Computed values

| formula | space group | system | functional | result | experiment |
|---|---|---|---|---|---|
| As4Te3 | R-3m | - | DFT (LDA) | D(E) averaged from about 0.2 eV below to about 0.2 eV above EF 0.069 states/eV per atom | - |
| W4SiSe7 | P-6m2 | dopants on nearby sites | r²SCAN+rVV10 | closest separation of the Si atom pair 2.492 Å | - |
| monoclinic gallium telluride | - | - | HSE06+D3(BJ) | calculated E_gap 1.7 eV | band gap 1.7 eV (monoclinic) |
| CeHf2MoO8 | Cmmm | - | r²SCAN+U | absolute value of the nuclear quadrupole coupling constant of molybdenum 9.39 MHz; highest zero-field quadrupole resonance frequency of the Mo nuclei 2.80 MHz | - |